When Ag2AuHf (space group I4/mmm) is calculated with MS-B86bl, the unit-cell volume (8 atoms) is 141.6 Å³.
We ran SevenNet-0 (machine-learned potential) on Ta3VS10 (space group P4mm) and found that its unit-cell volume (14 atoms) is 463.8 Å³.
We ran HISS on AgW5 (space group Cmmm) and found that its unit-cell volume is 192.1 Å³ and its number of formula units Z is 2.
We ran HSE06 hybrid DFT on Ag2GeHgSe4 (space group I-4) and found that its unit-cell volume (16 atoms) is 428.8 Å³.
When Bi4O4SeTe (space group Cmmm) is calculated with r2SCAN meta-GGA, the unit-cell volume (Z = 2) is 391.3 Å³ and the volume per atom is 19.57 Å³.
We ran HSE06+D3 on rock-salt SnTe (space group Fm-3m) and found that its unit-cell volume is 242.3 Å³, its number of formula units Z is 4 and its volume per atom is 30.29 Å³.
We ran r2SCAN meta-GGA on YZr (space group Pbcm) and found that its unit-cell volume (Z = 4) is 227.8 Å³ and its volume per atom is 28.47 Å³.
When C12H14HgN6S2 (space group P-1) is calculated with r2SCAN+rVV10, the unit-cell volume (Z = 2) is 746.9 Å³.